DFT results

Within PBEsol+DMFT, PdPt2Si4 (R-3m) (-2.4% biaxial strain in the (0001) plane) is found to have a Sommerfeld constant of 5.754 mJ/(mol K²). Within PBEsol+DMFT, TiPt4Al (Cmmm) is found to have a Sommerfeld constant of 6.360 mJ/(mol K²).